Calculated properties

crystal & symmetry & theory & MLIP ratio of the top to the bottom of the first phonon gap (1 if gapless) & MLIP zero-point energy E$_{ZPE}$ [meV atom⁻¹] & MLIP vibrational entropy S$_{vib}$ at 298 K [J/(mol K)] & harmonic heat capacity at 298 K by a learned potential [J/(mol K)] \\
\hline
Sr$_3$O(OH)$_4$ & No. 166 & PET-MAD, harmonic (on a structure that the potential relaxed and DFT didn't) & 5.02 & 125.9 & 262 & 222 \\